DFT results

compound & space group & method & remark & result \\
\hline
CaGa2Se2Te2 & Cccm, orthorhombic & HSE06 hybrid DFT & without LO-TO splitting & ω_max(Γ) 272 cm^-1 \\
HfCu4In & F-43m, cubic & r2SCAN meta-GGA & - & calculated band gap with SOC 0.00 eV \\